DFT results

Task: estimate the r2SCAN meta-GGA result for rhombohedral Cu2Cr3GeS8 in R-3m, No. 166.
Answer: average Cu Bader charge 0.63 e, average Cr Bader charge 1.40 e, average Ge Bader charge 1.39 e and average S Bader charge -0.86 e

Q: What does r²SCAN+rVV10 give for trigonal BaSr2Te3 in P-3m1, No. 164?
A: The average Ba Bader charge is 1.40 e, the average Sr Bader charge is 1.49 e and the average Te Bader charge is -1.46 e.